Computed values

| formula | symmetry | method | lowest optical phonon at the zone centre (negative if imaginary) [cm⁻¹] |
|---|---|---|---|
| Ca3 Ga1 In2 | Cmmm, no. 65 | PET-MAD-S 1.6 (machine-learned potential) | 24.04 |